Calculated properties

At the DFT-r2SCAN level, the Y-Cu-Ag-Al compound Y$_{2}$Cu$_{3}$AgAl$_{4}$ (space group No. 115) shows an energy above hull of 50 meV/atom, a cohesive energy of 4.14 eV/atom, a states at Fermi level of 0.44 per eV per atom, an unenhanced Sommerfeld coefficient of 10.3 mJ/(mol K²) and a density of 5.48 g/cm³.

At the DFT-r2SCAN level, the Sr-La-Mg compound Sr$_{4}$LaMg$_{5}$ (space group No. 123) shows an energy above hull of 38 meV/atom, a cohesive energy of 2.02 eV/atom, a states at Fermi level of 0.86 per eV per atom, an unenhanced Sommerfeld coefficient of 20.2 mJ/(mol K²) and a density of 2.83 g/cm³.

According to DFT-r2SCAN, the Ag-Au-Zn compound Ag$_{5}$AuZn$_{4}$ (space group No. 12) has an energy above hull of 88 meV/atom, a cohesive energy of 2.36 eV/atom, a states at Fermi level of 0.25 per eV per atom, an unenhanced Sommerfeld coefficient of 5.8 mJ/(mol K²), a density of 9.94 g/cm³ and a formation energy with spin-orbit coupling of -0.001 eV/atom.

At the DFT-r2SCAN level, the Ni-Zn-Al compound Ni$_{5}$ZnAl$_{2}$ (space group No. 65) shows an energy above hull of 0.0 meV/atom, a cohesive energy of 4.45 eV/atom, a states at Fermi level of 0.24 per eV per atom, an unenhanced Sommerfeld coefficient of 4.48 mJ/(mol K²) and a density of 7.61 g/cm³.